Compound  Symmetry  Case  Theory  Remark  Transition level (+8/+6) above E_v [eV]
monoclinic zirconia  No. 14  (N(O) + Ta(Zr)) complex  r2SCAN  N_O–Ta_Zr(+8) may not be converged; N_O–Ta_Zr(+6) may not be converged  -0.63